We ran r2SCAN+rVV10 on amorphous Si-B-O-N (cation ratio Si:B = 58:42, N/(N+O) = 0.36) (remark: a learned potential made the glass) and found that its electronic dielectric constant ε_el is 2.65 and its static dielectric constant ε_0 is 4.66.

When amorphous Hf-Lu-O-N (cation ratio Hf:Lu = 90:10, N/(N+O) = 0.5) is calculated with r2SCAN+rVV10 (remark: a learned potential made the glass), the electronic dielectric constant ε_el is 6.03 and the static dielectric constant ε_0 is 27.3.

When amorphous silicon germanium oxide (Si₀.₈₆Ge₀.₁₄O₂) is calculated with r2SCAN+rVV10 (remark: a learned potential made the glass), the electronic dielectric constant ε_el is 2.25 and the static dielectric constant ε_0 is 4.15.

When amorphous SiKMgOx (Si:K:Mg = 61:30:9) is calculated with r2SCAN+rVV10 (remark: a learned potential made the glass; the cells have voids), the electronic dielectric constant ε_el is 2.21 and the static dielectric constant ε_0 is 6.12.